DFT results

[r²SCAN] BiAu8Ca3 (space group R3m): unit cell volume (hexagonal axes) = 767.5 Å³, number of formula units Z = 3
[r²SCAN] Pt6Fe7 (space group R-3m): unit cell volume (hexagonal axes) = 527.7 Å³, number of formula units Z = 3
[PBE] half-Heusler SnAuSc (space group F-43m): unit cell volume (Z = 4) = 276.4 Å³
[r²SCAN] Mg5Ag2In (space group I4/mcm): unit cell volume = 672.3 Å³, number of atoms in the cell = 32, volume per atom = 21.01 Å³
[HISS] AuRhS2 (space group P2/c): unit cell volume (8 atoms) = 146.6 Å³, volume per atom = 18.32 Å³
[PBE] BaSi (space group Cmcm): unit cell volume (Z = 4) = 254.8 Å³
[PBEsol] Mg2NBr (space group R3m): unit cell volume (hexagonal axes, 12 atoms) = 185.2 Å³
[r²SCAN] Mo13NbTa2 (space group P4/mmm): unit cell volume (Z = 1) = 255.8 Å³
[PBEsol] BaSrZr2O6 (space group P4/mmm): unit cell volume (10 atoms) = 143.8 Å³, volume per atom = 14.38 Å³
[r2SCAN+rVV10] KAuC3 (space group P-3m1): unit cell volume = 166.0 Å³, number of formula units Z = 2
[r²SCAN] Sn2Ir (space group Fm-3m): unit cell volume = 259.0 Å³, number of atoms in the cell = 12
[MACE-MPA-0 (machine-learned potential)] InSc4N5 (space group R-3m): unit cell volume (hexagonal axes) = 354.2 Å³, number of formula units Z = 3, volume per atom = 11.81 Å³